DFT results

- Hf3O5 (P-1): r2SCAN meta-GGA magnetic moment 0.00 μB per formula unit
- ThSi2-type YSi₂: r2SCAN meta-GGA total magnetic moment 0.00 μB/formula unit
- CaPtO3 (P6322): HSE06 hybrid DFT magnetic moment 0.00 μB per formula unit
- NiAlCo (#156): vdW-DF-cx magnetic moment 0.00 μB/formula unit
- Au2AlBS4 (I-4): r²SCAN+rVV10 magnetic moment 0.00 μB per formula unit
- MgAg₂F₄ (#65): HSE06 hybrid DFT total magnetic moment 0.00 μB per formula unit
- V₂PaTl₃Te₆ (#12): r²SCAN+rVV10 total magnetic moment 6.0 μB per formula unit
- Al₂Hf₅C₃ (#166): DFT (PBEsol) total magnetic moment 0.00 μB per formula unit
- Mn₆NbGe₆ (#71): r2SCAN meta-GGA net magnetic moment 13.64 μB per formula unit
- LiMnC₂O₆ (#2): r²SCAN+U net magnetic moment 0.00 μB/formula unit
- MnNaCl₃ (#148): DFT-LDA (remark: other calculations of this phase find no net moment) total spin moment 5.0 μB per formula unit
- Si5As3H3 (P63): r2SCAN meta-GGA net magnetic moment 0.00 μB per formula unit
- τ-Co₂₁Ti₂B₆: r2SCAN meta-GGA total spin moment 25.60 μB per formula unit
- RhCr₃P₄ (#6): r2SCAN meta-GGA total magnetic moment 2.97 μB per formula unit
- Y2Cr17C3 (R-3m): DFT (PBE) magnetic moment 0.00 μB/formula unit
- MoO₂ (#60): r²SCAN+U net moment 2.00 μB/formula unit
- Mo₂VS₄Te₂ (#156): HLE17 (remark: another spin order may be lower) net magnetic moment 1.14 μB per formula unit
- ErAgCs₂Br₆ (#225): r2SCAN meta-GGA (remark: 4f moments left out) magnetic moment 0.00 μB per formula unit
- TiCuAgF8 (P3m1): r²SCAN+SOC (remark: another spin order may be lower) total magnetic moment 1.00 μB per formula unit
- Li2PtAl2 (R-3m): DFT (PBEsol) net magnetic moment 0.00 μB/formula unit
- Co₂PdB (#62): DFT (PBE) (remark: another spin order may be lower) total magnetic moment per formula unit 2.48 μB
- InCu₂Rh₃ (#123): MS-PBEl (remark: another spin order may be lower) magnetic moment per formula unit 1.35 μB
- CoIr (P4/mmm): DFT (PBE) (remark: doubtful; other calculations of this phase find no net moment) magnetic moment per formula unit 1.05 μB
- GdCsS₂ (#166): r2SCAN meta-GGA (remark: other calculations of this phase find no net moment) magnetic moment 7.0 μB per formula unit
- NbOBr₃ (#5): r²SCAN+rVV10 magnetic moment 0.00 μB per formula unit
- CrNaRb₂I₆ (#164): HSE06 hybrid DFT (remark: other calculations of this phase find no net moment) net moment 3.0 μB/formula unit
- YPd3S4 (Pm-3n): r2SCAN meta-GGA total magnetic moment per formula unit 0.00 μB
- norsethite BaMgC₂O₆ (#167): r²SCAN+rVV10 net magnetisation per formula unit 0.00 μB
- cubic FeCaO₃: v2-sregTM net moment per formula unit 3.45 μB
- NaReN2 (P63/mmc): r2SCAN meta-GGA total spin moment per formula unit 0.00 μB
- Pb₂CuB₂O₆ (#14): r2SCAN meta-GGA (remark: the magnetic order is undecided) total magnetic moment 1.00 μB per formula unit
- CuBiTe₂ (#62): r²SCAN+rVV10 total magnetic moment 0.00 μB/formula unit